Simulation summary

[r²SCAN] Ni6Ga8Si (space group R-3): real dielectric function ε1(633 nm) = 4.5, imaginary relative permittivity (2nk) at 633 nm = 18
[r²SCAN+rVV10] Ba2NiRh (space group R3m): real dielectric function ε1(633 nm) = 2.7, imaginary relative permittivity (2nk) at 633 nm = 12